At the r2SCAN level, CaInGa4 (space group P6/mmm, no. 191) shows an ε′(633 nm) of -28 and an imaginary dielectric function ε_2(633 nm) of 31.
According to r2SCAN, Y3PtAu2In3 (space group P-62m) has an ε′(633 nm) of 0.87 and an imaginary dielectric function ε_2(633 nm) of 21.
According to r2SCAN, Sc5Cu4Ga (space group P4/mmm) has an ε′(633 nm) of -1.8 and an imaginary dielectric function ε_2(633 nm) of 11.
According to r2SCAN, NdNiGe3 (space group Cmmm, no. 65) has an ε′(633 nm) of 1.4 and an imaginary dielectric function ε_2(633 nm) of 22.
According to r2SCAN, La2Ru2In3 (space group P-1, no. 2) has an ε′(633 nm) of 6.8 and an imaginary dielectric function ε_2(633 nm) of 24.
At the r2SCAN level, LiCeGe2 (space group Pnma, no. 62) shows an ε′(633 nm) of 11 and an imaginary dielectric function ε_2(633 nm) of 16.
According to r2SCAN+rVV10, Sn3TeSe8 (space group R-3m, no. 166) has an ε′(633 nm) of 13 and an imaginary dielectric function ε_2(633 nm) of 5.3.
At the r2SCAN level, Zr3Al (space group I4/mmm, no. 139) shows an ε′(633 nm) of -0.37 and an imaginary dielectric function ε_2(633 nm) of 22.
At the r2SCAN level, TbNi2Ge2 (space group I4/mmm) shows an ε′(633 nm) of -0.04 and an imaginary dielectric function ε_2(633 nm) of 9.5.
According to r2SCAN, Li5Hg4Pb (space group P4/mmm) has an ε′(633 nm) of -19 and an imaginary dielectric function ε_2(633 nm) of 13.
According to r2SCAN, V2CrMn (space group F-43m, no. 216) has an ε′(633 nm) of 11 and an imaginary dielectric function ε_2(633 nm) of 27.
At the r2SCAN level, CaMg9Zn3 (space group C2/m, no. 12) shows an ε′(633 nm) of -25 and an imaginary dielectric function ε_2(633 nm) of 18.
At the r2SCAN level, MgPt2Sn2 (space group C2/m, no. 12) shows an ε′(633 nm) of -1.5 and an imaginary dielectric function ε_2(633 nm) of 18.
According to r2SCAN, MgPdPt14 (space group P4/mmm) has an ε′(633 nm) of -24 and an imaginary dielectric function ε_2(633 nm) of 21.
At the r2SCAN+rVV10 level, La8Sb3Te4Se (space group R-3m) shows an ε′(633 nm) of 6.4 and an imaginary dielectric function ε_2(633 nm) of 4.2.
According to r2SCAN+rVV10, Ti2TaTe6 (space group C2/m) has an ε′(633 nm) of 3.7 and an imaginary dielectric function ε_2(633 nm) of 6.6.
According to r2SCAN, Mg2GaBi (space group P4/mmm, no. 123) has an ε′(633 nm) of -10 and an imaginary dielectric function ε_2(633 nm) of 17.
According to r2SCAN, Zr3CoAl3Sn2 (space group P-62m, no. 189) has an ε′(633 nm) of 4.1 and an imaginary dielectric function ε_2(633 nm) of 22.
According to r2SCAN, Ho2Ni2In (space group P4/mbm, no. 127) has an ε′(633 nm) of -3.8 and an imaginary dielectric function ε_2(633 nm) of 19.
According to r2SCAN, Zr2Ta3Ir (space group P6_3/mmc, no. 194) has an ε′(633 nm) of -4.3 and an imaginary dielectric function ε_2(633 nm) of 30.
According to r2SCAN, Ti4C2As (space group Cmcm) has an ε′(633 nm) of 4.9 and an imaginary dielectric function ε_2(633 nm) of 15.
At the r2SCAN+U level, FeRh2O6 (space group P-31m) shows an ε′(633 nm) of 6.1 and an imaginary dielectric function ε_2(633 nm) of 6.6.
At the r2SCAN level, TaPd4Zn5 (space group P4/mmm, no. 123) shows an ε′(633 nm) of -7.6 and an imaginary dielectric function ε_2(633 nm) of 16.
At the r2SCAN level, Ba3ScZn4 (space group P4/mmm, no. 123) shows an ε′(633 nm) of -4.3 and an imaginary dielectric function ε_2(633 nm) of 11.
At the r2SCAN level, LaRh6Sn4 (space group P-6m2) shows an ε′(633 nm) of 0.00 and an imaginary dielectric function ε_2(633 nm) of 21.
At the r2SCAN level, Ca2Ni3CuP4 (space group P-4m2, no. 115) shows an ε′(633 nm) of -4.9 and an imaginary dielectric function ε_2(633 nm) of 10.
According to r2SCAN, V2RhC (space group P6_3/mmc, no. 194) has an ε′(633 nm) of -11 and an imaginary dielectric function ε_2(633 nm) of 38.
According to r2SCAN, KNa2Hg4 (space group I4/mmm) has an ε′(633 nm) of -3.1 and an imaginary dielectric function ε_2(633 nm) of 3.5.
According to r2SCAN, MoFe3 (space group Fm-3m) has an ε′(633 nm) of 6.2 and an imaginary dielectric function ε_2(633 nm) of 27.
According to r2SCAN, La2Pd2Ge3 (space group Cmcm) has an ε′(633 nm) of 9.0 and an imaginary dielectric function ε_2(633 nm) of 18.
At the r2SCAN level, Ag2SbAsS4 (space group Imma, no. 74) shows an ε′(633 nm) of 34 and an imaginary dielectric function ε_2(633 nm) of 24.
At the r2SCAN level, W2RhB2 (space group P4/mbm, no. 127) shows an ε′(633 nm) of 11 and an imaginary dielectric function ε_2(633 nm) of 23.